Calculated properties

RbTlBe2F8 [C2/m, monoclinic] by DFT-r2SCAN -> cell volume 368.6 Å³, number of formula units Z 2, volume per atom 15.36 Å³
W3Mo5N8 [P3m1, trigonal] by DFT-PBE -> cell volume (16 atoms) 162.8 Å³, volume per atom 10.18 Å³
Au2PuBr6 [C2/c, monoclinic] by r2SCAN+rVV10 -> cell volume (Z = 4) 1134 Å³, volume per atom 31.49 Å³
CsLiCdSe2 [I-4m2, tetragonal] by DFT-PBEsol -> cell volume (Z = 2) 274.3 Å³
Sr2AlNbO6 [P4/mmm, tetragonal] by MACE-MPA-0 (machine-learned potential) -> cell volume (10 atoms) 125.2 Å³
TaPt2Se5Te [Cm, monoclinic] by r2SCAN+D3(BJ) -> cell volume 405.6 Å³, number of formula units Z 2
SrCrGe [P4/nmm, tetragonal] by DFT-PBEsol (remark: not the ground state) -> cell volume (6 atoms) 136.5 Å³, volume per atom 22.75 Å³
C10H10N2 [P2_1, monoclinic] by r2SCAN+rVV10 -> cell volume 400.0 Å³, number of atoms in the cell 44, volume per atom 9.090 Å³
CoNi3Au2Cu2N2 [Fmmm] by DFT-PBEsol -> cell volume (40 atoms) 442.0 Å³
Sn2CdO3 [Pmn2_1, orthorhombic] by rev-vdW-DF2 -> cell volume 236.2 Å³, number of atoms in the cell 12
BaGa6 [P4/mmm, tetragonal] by r2SCAN+SOC -> cell volume (7 atoms) 155.5 Å³
Sn2SeTe [Pmm2] by DFT-r2SCAN -> cell volume 122.3 Å³, number of formula units Z 1, volume per atom 30.58 Å³
NbRhGe [Pnma] by DFT-r2SCAN -> cell volume (Z = 4) 184.6 Å³, volume per atom 15.38 Å³
Cu3Al5 [Cmm2, orthorhombic] by EAM (force field) -> cell volume 240.9 Å³, number of atoms in the cell 16
Zr3CN2 [P-3m1, trigonal] by PBEsol+SOC -> cell volume (Z = 1) 72.74 Å³
BaSrAgZn [R3m] by HSE12+SOC -> cell volume (hexagonal axes, 12 atoms) 472.4 Å³, volume per atom 39.37 Å³